Calculated properties

thallium erbium sulfide TlErS2 (space group R-3m, rhombohedral)
functional: r2SCAN+rVV10
density: 7.19 g/cm³
experiment: density = 6.9 g/cm³ (alpha-NaFeO2 type)

calcium lead iodide CaPb3I8 (space group P-3m1, trigonal), nanosheet, thickness of 2 layers
functional: PET-OMat-S+D3(BJ) (machine-learned potential)
cleavage energy: 0.20 J/m²